- PdNiGeSi (space group Pmn2<sub>1</sub>, #31): PET-OMat-S (machine-learned potential) volume of the conventional unit cell (8 atoms) 115.4 Å³, volume per atom 14.43 Å³
- TaW<sub>2</sub> (space group C2/m, #12): GGA-PBE cell volume 301.0 Å³, number of formula units Z 6
- Th-Mn-Co-Sn compound ThMnCoSn2 (space group I4/mmm, #139): r2SCAN meta-GGA cell volume 424.4 Å³, number of atoms in the cell 20
- Sr<sub>2</sub>LaTaO<sub>6</sub> (space group R-3, #148): vdW-DF-C09 volume of the unit cell (hexagonal axes) 452.7 Å³, number of atoms in the cell 30